DFT-r2SCAN gives Hf₂IrGa [P2₁/m, no. 11] a partial DOS of Hf 5d states at EF per eV and Hf atom of 0.47, a partial DOS of Ir 5d states at EF per eV and Ir atom of 0.19, a partial DOS of Ga 4s states at EF per eV and Ga atom of 0.012 and a partial DOS of Ga 4p states at EF per eV and Ga atom of 0.17.
DFT-r2SCAN predicts that ScMgNi₂ [Fm3̄m, no. 225] has a partial DOS of Sc 3d states at EF per eV and Sc atom of 0.80 and a partial DOS of Ni 3d states at EF per eV and Ni atom of 0.53.
DFT-r2SCAN predicts that Pd₆CuGa₅ [P2/m, no. 10] has a partial DOS of Pd 4d states at EF per eV and Pd atom of 0.26, a partial DOS of Cu 3d states at EF per eV and Cu atom of 0.12, a partial DOS of Ga 4s states at EF per eV and Ga atom of 0.093 and a partial DOS of Ga 4p states at EF per eV and Ga atom of 0.33.
DFT-r2SCAN gives MgAgAu₂ [Pmmn, no. 59] a partial DOS of Ag 4d states at EF per eV and Ag atom of 0.034 and a partial DOS of Au 5d states at EF per eV and Au atom of 0.056.
DFT-r2SCAN gives Y₂RuPt [P4/mmm, no. 123] a partial DOS of Y 4d states at EF per eV and Y atom of 0.25, a partial DOS of Ru 4d states at EF per eV and Ru atom of 0.41 and a partial DOS of Pt 5d states at EF per eV and Pt atom of 0.18.
DFT-r2SCAN gives Zr₂MnZn [P4/mmm, no. 123] a partial DOS of Zr 4d states at EF per eV and Zr atom of 0.92, a partial DOS of Mn 3d states at EF per eV and Mn atom of 0.61 and a partial DOS of Zn 3d states at EF per eV and Zn atom of 0.016.
DFT-r2SCAN predicts that Mg₃Zn₂As₄ [C2/m, no. 12] has a partial DOS of Zn 3d states at EF per eV and Zn atom of 0.006, a partial DOS of As 4s states at EF per eV and As atom of 0.013 and a partial DOS of As 4p states at EF per eV and As atom of 0.28.
DFT-r2SCAN gives LaTaNbRu₂ [I4̄m2, no. 119] a partial DOS of La 5d states at EF per eV and La atom of 0.68, a partial DOS of La 4f states at EF per eV and La atom of 0.066, a partial DOS of Ta 5d states at EF per eV and Ta atom of 0.79, a partial DOS of Nb 4d states at EF per eV and Nb atom of 0.85 and a partial DOS of Ru 4d states at EF per eV and Ru atom of 0.39.
DFT-r2SCAN predicts that Y₂MgPt₄Al₃ [P4̄m2, no. 115] has a partial DOS of Y 4d states at EF per eV and Y atom of 0.79, a partial DOS of Pt 5d states at EF per eV and Pt atom of 0.21 and a partial DOS of Al 3p states at EF per eV and Al atom of 0.46.
DFT-r2SCAN gives Sc₅Mg₄Au [P4/mmm, no. 123] a partial DOS of Sc 3d states at EF per eV and Sc atom of 1.12 and a partial DOS of Au 5d states at EF per eV and Au atom of 0.076.
DFT-r2SCAN gives Sc₅Si₂Sb₂ [Cmce, no. 64] a partial DOS of Sc 3d states at EF per eV and Sc atom of 1.14, a partial DOS of Si 3p states at EF per eV and Si atom of 0.070, a partial DOS of Sb 5s states at EF per eV and Sb atom of 0.007 and a partial DOS of Sb 5p states at EF per eV and Sb atom of 0.062.
DFT-r2SCAN predicts that B2 NpAs has a partial DOS of Np 6d states at EF per eV and Np atom of 0.58, a partial DOS of Np 5f states at EF per eV and Np atom of 0.75, a partial DOS of As 4s states at EF per eV and As atom of 0.029 and a partial DOS of As 4p states at EF per eV and As atom of 0.37.
DFT-r2SCAN predicts that Ca₂IrAg [P4/mmm, no. 123] has a partial DOS of Ca 3d states at EF per eV and Ca atom of 0.18, a partial DOS of Ir 5d states at EF per eV and Ir atom of 0.26 and a partial DOS of Ag 4d states at EF per eV and Ag atom of 0.013.
DFT-r2SCAN gives CaMg2Cu [P4/nmm] a partial DOS of Ca 3d states at EF per eV and Ca atom of 0.62 and a partial DOS of Cu 3d states at EF per eV and Cu atom of 0.057.
DFT-r2SCAN predicts that WRh₂Pt [I4/mmm, no. 139] has a partial DOS of W 5d states at EF per eV and W atom of 0.55, a partial DOS of Rh 4d states at EF per eV and Rh atom of 0.73 and a partial DOS of Pt 5d states at EF per eV and Pt atom of 0.65.
r²SCAN+rVV10 gives Y₆CTe₂ [P2₁/c, no. 14] a partial DOS of Y 4d states at EF per eV and Y atom of 0.94, a partial DOS of C 2p states at EF per eV and C atom of 0.19, a partial DOS of Te 5s states at EF per eV and Te atom of 0.007 and a partial DOS of Te 5p states at EF per eV and Te atom of 0.053.
DFT-r2SCAN gives TiCrNi₆ [P6̄m2, no. 187] a partial DOS of Ti 3d states at EF per eV and Ti atom of 0.17, a partial DOS of Cr 3d states at EF per eV and Cr atom of 2.09 and a partial DOS of Ni 3d states at EF per eV and Ni atom of 0.79.
DFT-r2SCAN predicts that Ir₅Sn₆Bi [I4mm, no. 107] has a partial DOS of Ir 5d states at EF per eV and Ir atom of 0.13, a partial DOS of Sn 5s states at EF per eV and Sn atom of 0.040, a partial DOS of Sn 5p states at EF per eV and Sn atom of 0.065, a partial DOS of Bi 6s states at EF per eV and Bi atom of 0.021 and a partial DOS of Bi 6p states at EF per eV and Bi atom of 0.17.
DFT-r2SCAN gives NbMn₄Ir [F4̄3m, no. 216] a partial DOS of Nb 4d states at EF per eV and Nb atom of 0.50, a partial DOS of Mn 3d states at EF per eV and Mn atom of 0.56 and a partial DOS of Ir 5d states at EF per eV and Ir atom of 0.38.
DFT-r2SCAN predicts that SrAu5Al [I-4m2] has a partial DOS of Sr 4d states at EF per eV and Sr atom of 0.51, a partial DOS of Au 5d states at EF per eV and Au atom of 0.072 and a partial DOS of Al 3p states at EF per eV and Al atom of 0.40.
DFT-r2SCAN gives La₁₃Mg₂ [P1̄, no. 2] a partial DOS of La 5d states at EF per eV and La atom of 1.12 and a partial DOS of La 4f states at EF per eV and La atom of 0.12.
DFT-r2SCAN gives BaMgAu₄Ga₂ [R3̄m, no. 166] a partial DOS of Ba 5d states at EF per eV and Ba atom of 0.53, a partial DOS of Au 5d states at EF per eV and Au atom of 0.090, a partial DOS of Ga 4s states at EF per eV and Ga atom of 0.10 and a partial DOS of Ga 4p states at EF per eV and Ga atom of 0.61.
DFT-r2SCAN predicts that ScPdIn₂ [I4/mmm, no. 139] has a partial DOS of Sc 3d states at EF per eV and Sc atom of 1.09, a partial DOS of Pd 4d states at EF per eV and Pd atom of 0.31, a partial DOS of In 5s states at EF per eV and In atom of 0.062 and a partial DOS of In 5p states at EF per eV and In atom of 0.41.
DFT-r2SCAN predicts that SrCuAu4Sn2 [R-3m] has a partial DOS of Sr 4d states at EF per eV and Sr atom of 0.28, a partial DOS of Cu 3d states at EF per eV and Cu atom of 0.076, a partial DOS of Au 5d states at EF per eV and Au atom of 0.069, a partial DOS of Sn 5s states at EF per eV and Sn atom of 0.067 and a partial DOS of Sn 5p states at EF per eV and Sn atom of 0.42.
DFT-r2SCAN predicts that ScZnIn [P63/mmc] has a partial DOS of Sc 3d states at EF per eV and Sc atom of 1.11, a partial DOS of Zn 3d states at EF per eV and Zn atom of 0.014, a partial DOS of In 5s states at EF per eV and In atom of 0.009 and a partial DOS of In 5p states at EF per eV and In atom of 0.29.
r²SCAN+rVV10 gives CuGeTe₄ [C2/m, no. 12] a partial DOS of Cu 3d states at EF per eV and Cu atom of 0.21, a partial DOS of Ge 4s states at EF per eV and Ge atom of 0.12, a partial DOS of Ge 4p states at EF per eV and Ge atom of 0.17, a partial DOS of Te 5s states at EF per eV and Te atom of 0.022 and a partial DOS of Te 5p states at EF per eV and Te atom of 0.63.
DFT-r2SCAN gives Mg₂Ag₂Zn₃ [C2/m, no. 12] a partial DOS of Ag 4d states at EF per eV and Ag atom of 0.029 and a partial DOS of Zn 3d states at EF per eV and Zn atom of 0.005.
DFT-r2SCAN predicts that Y3C2Bi [P63/mmc] has a partial DOS of Y 4d states at EF per eV and Y atom of 0.37, a partial DOS of C 2p states at EF per eV and C atom of 1.01, a partial DOS of Bi 6s states at EF per eV and Bi atom of 0.018 and a partial DOS of Bi 6p states at EF per eV and Bi atom of 0.41.
DFT-r2SCAN predicts that YRh₇ [Fm3̄m, no. 225] has a partial DOS of Y 4d states at EF per eV and Y atom of 0.11 and a partial DOS of Rh 4d states at EF per eV and Rh atom of 0.92.
DFT-r2SCAN predicts that ScTi₄Fe₅ [P4/mmm, no. 123] has a partial DOS of Sc 3d states at EF per eV and Sc atom of 0.13, a partial DOS of Ti 3d states at EF per eV and Ti atom of 0.097 and a partial DOS of Fe 3d states at EF per eV and Fe atom of 0.15.
DFT-r2SCAN gives Ba₂PtAu₃In₄ [P4̄m2, no. 115] a partial DOS of Ba 5d states at EF per eV and Ba atom of 0.59, a partial DOS of Pt 5d states at EF per eV and Pt atom of 0.24, a partial DOS of Au 5d states at EF per eV and Au atom of 0.089, a partial DOS of In 5s states at EF per eV and In atom of 0.065 and a partial DOS of In 5p states at EF per eV and In atom of 0.66.
DFT-r2SCAN gives MgCuAu2 [P4/mmm] a partial DOS of Cu 3d states at EF per eV and Cu atom of 0.085 and a partial DOS of Au 5d states at EF per eV and Au atom of 0.058.